Computed values

Crystal & Space group & Method & Energy of mixing from Al4PSb3 and In4PSb3 in the R3m structure [meV/atom] \\
\hline
ordered Al$_{0.75}$In$_{0.25}$P$_{0.25}$Sb$_{0.75}$ & Pm & DFT-PBEsol & -4.523 \\